DFT results

## tetragonal Cs2NbBr4I2 (space group I4/mmm, No. 139)
DFT (PBEsol) results
volume of the unit cell: 648.8 Å³
number of atoms in the cell: 18

## Cs2GeO3 (space group Cmc21)
DFT (PBE) results
volume of the unit cell (Z = 4): 565.0 Å³

## trigonal TlCr2RhO8 (thallium chromium rhodium oxide) (space group P-3m1, No. 164)
r2SCAN meta-GGA results
volume of the unit cell (12 atoms): 189.7 Å³
volume per atom: 15.81 Å³

## V3Ta2MoC6 (space group P4mm)
r2SCAN+SOC results
volume of the unit cell (12 atoms): 120.5 Å³